compound, space group, system, method, "Eg (DMFT, paramagnetic) [eV]", largest dynamically screened local magnetic moment along a single axis in the paramagnetic phase (DMFT) [μ_B], highest DMFT-calculated instantaneous local moment along the quantization axis [μ_B]
Fe5O8, P-1, "double counting: following, bands: pbesol, kelvin: 600", "PBEsol+DMFT at 600 K, paramagnetic", 0.9, 4.68, 4.71
CrTiMoO6, P-421m, "double counting: following, kelvin: 600", "PBEsol+DMFT at 600 K, paramagnetic", 0.4, 2.90, 3.07